When monoclinic Tl$_2$ZnBr$_8$ in #12 is calculated with r2SCAN+rVV10, the theoretical lowest direct bandgap including spin-orbit interaction is 1.47 eV. We ran r2SCAN on antifluorite dirhodium phosphide and found that its mean linear expansion coefficient α at 1000 K is 8.7 10⁻⁶/K and its mean linear expansion coefficient α at 1300 K is 8.8 10⁻⁶/K. We ran r2SCAN+rVV10 on SrThP2S8 in P42/mbc and found that its E(VB) − E(VB−1) is 0.00 eV. We ran PBEsol+DMFT at 600 K on orthorhombic dicobalt silicate (Co$_2$SiO$_4$) in #74 and found that its magnetic-ion share of the DOS at whichever edge of that gap has the smaller share is 89 %. When tetragonal BaScSb in #129 is calculated with r2SCAN+rVV10, the CIE 1976 lightness is 58, the color coordinate a* is 5, the colour coordinate b* is -9 and the CIELAB chroma C* is 10. We ran rVV10 on monoclinic NbW$_2$S$_3$Se$_3$ in #8 and found that its formation energy from the elements is -0.8 eV per atom. We ran r2SCAN+rVV10 on SiO$_2$-La$_2$O$_3$-TiO$_2$ glass (molar ratio 59.9:19.8:20.4) (remark: a learned potential made the glass) and found that its electronic dielectric constant ε$_{el}$ is 3.30 and its static dielectric constant κ is 12.7. We ran r2SCAN on Ni15CuGe4 in P4/mmm and found that its mean Bader charge on nickel atoms is -0.06 e, its mean Bader charge on copper atoms is 0.04 e and its mean Bader charge on germanium atoms is 0.22 e.